* C2GaLiN4 in C222: r²SCAN high-frequency relative permittivity 3.05, lowest optical phonon frequency ω_opt(Γ) 173 cm^-1, maximum zone-center phonon frequency with LO-TO splitting 2283 cm^-1
* BaZn in Pm-3m, on the lattice of BaCd: BLYP DOS within ~0.2 eV of E_F 0.715 states/eV per atom, average Fermi velocity 6.137 10⁵ m/s, polarization-averaged intraband plasma energy 4.404 eV, directionally averaged resistivity–mean free path product 17.12 10⁻¹⁶ Ω m²